Calculated properties

Task: estimate the PET-OMat-S (machine-learned potential) result for FeCo2Pt [Pmm2].
Answer: conventional cell volume 49.74 Å³, number of formula units Z 1 and volume per atom 12.44 Å³

Q: What does r2SCAN give for ZnGeAsP [Cc]?
A: The conventional cell volume (16 atoms) is 338.7 Å³.

Q: What does optB88-vdW give for Ca2TeI2 [R-3m]?
A: The conventional cell volume (hexagonal axes, 15 atoms) is 559.0 Å³.

Q: What does r²SCAN+rVV10 give for Ga2Y4N [#139]?
A: The conventional cell volume is 323.0 Å³ and the number of atoms in the cell is 14.